formula & space group & case & method & remark & formation energy with Fermi level in mid gap [eV] \\
\hline
BaSb2O6 & P-31m & interstitial H, in the growth that favours it most & r2SCAN with HSE06 band edges & further charges may be stable & 0.07 \\